Calculated properties

Sr2ZrSiO6 [Fm-3m, no. 225]
functional: r²SCAN
unit cell volume: 468.4 Å³
number of formula units Z: 4

Cs2PoCl6 [Fm-3m]
functional: PBEsol
unit cell volume: 1167 Å³
number of atoms in the cell: 36
volume per atom: 32.41 Å³